DFT results

[HSE06+D3] Sb₂SnTe₄ (space group R3̄m): calculated minimum direct band gap = 0.22 eV, density = 6.81 g/cm³, ΔE vs. competing phases = 0 meV/atom [measured: density 6.493 g/cm³ (trigonal, calculated from lattice parameters)]